First-principles data

CdSbP in C2, #5, temperature: 300 K by r²SCAN+rVV10 -> frequency at 50% cumulative lattice thermal conductivity for 100 nm grains 41 cm^-1, frequency at 90% cumulative lattice thermal conductivity for 100 nm grains 86 cm^-1
Cs3Tb2Br9 in R-3c, #167, temperature: 300 K by r²SCAN+rVV10 -> frequency at 50% cumulative lattice thermal conductivity for 100 nm grains 24 cm^-1, frequency at 90% cumulative lattice thermal conductivity for 100 nm grains 149 cm^-1
Ru2O5 in C2/m, #12, temperature: 600 K by DFT (r2SCAN) -> frequency at 50% cumulative lattice thermal conductivity for 100 nm grains 100 cm^-1, frequency at 90% cumulative lattice thermal conductivity for 100 nm grains 254 cm^-1
FeOsO4 in I41md, #109, temperature: 600 K by r²SCAN+U -> frequency at 50% cumulative lattice thermal conductivity for 100 nm grains 87 cm^-1, frequency at 90% cumulative lattice thermal conductivity for 100 nm grains 237 cm^-1
Bi3InSn2Se8 in C2/m, at 300 K by r²SCAN+rVV10 -> frequency at 50% cumulative lattice thermal conductivity for 100 nm grains 31 cm^-1, frequency at 90% cumulative lattice thermal conductivity for 100 nm grains 112 cm^-1
ZnTaO3F in P-1, at 300 K by DFT (r2SCAN) -> frequency at 50% cumulative lattice thermal conductivity for 100 nm grains 69 cm^-1, frequency at 90% cumulative lattice thermal conductivity for 100 nm grains 375 cm^-1
trippkeite (CuAs2O4), temperature: 300 K by DFT (r2SCAN) -> frequency at 50% cumulative lattice thermal conductivity for 100 nm grains 169 cm^-1, frequency at 90% cumulative lattice thermal conductivity for 100 nm grains 476 cm^-1
Ni2FeRhO6 in R3, #146, temperature: 600 K by r²SCAN+U -> frequency at 50% cumulative lattice thermal conductivity for 100 nm grains 106 cm^-1, frequency at 90% cumulative lattice thermal conductivity for 100 nm grains 227 cm^-1
LaZnAl11O19 in P63mc, #186, temperature: 600 K by DFT (r2SCAN) -> frequency at 50% cumulative lattice thermal conductivity for 100 nm grains 142 cm^-1, frequency at 90% cumulative lattice thermal conductivity for 100 nm grains 370 cm^-1
CoGaV3Se8 in R3m, #160, temperature: 600 K by DFT (r2SCAN) -> frequency at 50% cumulative lattice thermal conductivity for 100 nm grains 51 cm^-1, frequency at 90% cumulative lattice thermal conductivity for 100 nm grains 81 cm^-1
Ba6SnNb4O18 in R-3m, #166, temperature: 600 K by DFT (r2SCAN) -> frequency at 50% cumulative lattice thermal conductivity for 100 nm grains 61 cm^-1, frequency at 90% cumulative lattice thermal conductivity for 100 nm grains 316 cm^-1
SrZr3O4F6 in Fm-3m, #225, temperature: 600 K by DFT (r2SCAN) -> frequency at 50% cumulative lattice thermal conductivity for 100 nm grains 76 cm^-1, frequency at 90% cumulative lattice thermal conductivity for 100 nm grains 284 cm^-1
BaUP2S8 in P42/mbc, #135, temperature: 300 K by r²SCAN+rVV10 -> frequency at 50% cumulative lattice thermal conductivity for 100 nm grains 32 cm^-1, frequency at 90% cumulative lattice thermal conductivity for 100 nm grains 72 cm^-1
SrFe3(PO4)3 in Imma, #74, temperature: 600 K by r²SCAN+U -> frequency at 50% cumulative lattice thermal conductivity for 100 nm grains 72 cm^-1, frequency at 90% cumulative lattice thermal conductivity for 100 nm grains 361 cm^-1
HgZnSe2 in Cm, at 300 K by r²SCAN+rVV10 -> frequency at 50% cumulative lattice thermal conductivity for 100 nm grains 58 cm^-1, frequency at 90% cumulative lattice thermal conductivity for 100 nm grains 102 cm^-1
CuScSnS4 in Imma, #74, temperature: 600 K by DFT (r2SCAN) -> frequency at 50% cumulative lattice thermal conductivity for 100 nm grains 48 cm^-1, frequency at 90% cumulative lattice thermal conductivity for 100 nm grains 151 cm^-1
Tb3WO6(BO3) in P63, at 600 K by DFT (r2SCAN) -> frequency at 50% cumulative lattice thermal conductivity for 100 nm grains 54 cm^-1, frequency at 90% cumulative lattice thermal conductivity for 100 nm grains 289 cm^-1
Sr3BiN in P63/mmc, #194, temperature: 300 K by r²SCAN+rVV10 -> frequency at 50% cumulative lattice thermal conductivity for 100 nm grains 63 cm^-1, frequency at 90% cumulative lattice thermal conductivity for 100 nm grains 191 cm^-1
DyAlO3 perovskite, temperature: 300 K by DFT (r2SCAN) -> frequency at 50% cumulative lattice thermal conductivity for 100 nm grains 86 cm^-1, frequency at 90% cumulative lattice thermal conductivity for 100 nm grains 436 cm^-1
AgVO3 in R-3, #148, temperature: 300 K by DFT (r2SCAN) -> frequency at 50% cumulative lattice thermal conductivity for 100 nm grains 61 cm^-1, frequency at 90% cumulative lattice thermal conductivity for 100 nm grains 303 cm^-1
SrMg2(AsO4)2 in P-1, #2, temperature: 300 K by DFT (r2SCAN) -> frequency at 50% cumulative lattice thermal conductivity for 100 nm grains 64 cm^-1, frequency at 90% cumulative lattice thermal conductivity for 100 nm grains 187 cm^-1
LiCaAs in Pnma, at 600 K by DFT (r2SCAN) -> frequency at 50% cumulative lattice thermal conductivity for 100 nm grains 82 cm^-1, frequency at 90% cumulative lattice thermal conductivity for 100 nm grains 138 cm^-1
MgZrPd2Bi2 in I-42d, #122, temperature: 300 K by DFT (r2SCAN) -> frequency at 50% cumulative lattice thermal conductivity for 100 nm grains 45 cm^-1, frequency at 90% cumulative lattice thermal conductivity for 100 nm grains 83 cm^-1
Ba2LuFeO6 in Fm-3m, #225, temperature: 300 K by r²SCAN+U -> frequency at 50% cumulative lattice thermal conductivity for 100 nm grains 83 cm^-1, frequency at 90% cumulative lattice thermal conductivity for 100 nm grains 227 cm^-1
Zr2O(PO4)2 in Cmce, at 300 K by DFT (r2SCAN) -> frequency at 50% cumulative lattice thermal conductivity for 100 nm grains 93 cm^-1, frequency at 90% cumulative lattice thermal conductivity for 100 nm grains 253 cm^-1
langasite-type Sr3Al3NbSi2O14, temperature: 600 K by DFT (r2SCAN) -> frequency at 50% cumulative lattice thermal conductivity for 100 nm grains 77 cm^-1, frequency at 90% cumulative lattice thermal conductivity for 100 nm grains 484 cm^-1
KIn(TeO3)2 in Pnma, #62, temperature: 300 K by DFT (r2SCAN) -> frequency at 50% cumulative lattice thermal conductivity for 100 nm grains 42 cm^-1, frequency at 90% cumulative lattice thermal conductivity for 100 nm grains 177 cm^-1
Dy2Tc2O7 in Fd-3m, at 300 K by DFT (r2SCAN) -> frequency at 50% cumulative lattice thermal conductivity for 100 nm grains 65 cm^-1, frequency at 90% cumulative lattice thermal conductivity for 100 nm grains 240 cm^-1
RhAsTe in P213, #198, temperature: 300 K by DFT (r2SCAN) -> frequency at 50% cumulative lattice thermal conductivity for 100 nm grains 92 cm^-1, frequency at 90% cumulative lattice thermal conductivity for 100 nm grains 181 cm^-1
CaP2N4 in Cc, #9, temperature: 300 K by DFT (r2SCAN) -> frequency at 50% cumulative lattice thermal conductivity for 100 nm grains 123 cm^-1, frequency at 90% cumulative lattice thermal conductivity for 100 nm grains 477 cm^-1
BaAu2SnS4 in I222, #23, temperature: 600 K by r²SCAN+rVV10 -> frequency at 50% cumulative lattice thermal conductivity for 100 nm grains 30 cm^-1, frequency at 90% cumulative lattice thermal conductivity for 100 nm grains 79 cm^-1
NbO2 in P-1, #2, temperature: 600 K by DFT (r2SCAN) -> frequency at 50% cumulative lattice thermal conductivity for 100 nm grains 86 cm^-1, frequency at 90% cumulative lattice thermal conductivity for 100 nm grains 236 cm^-1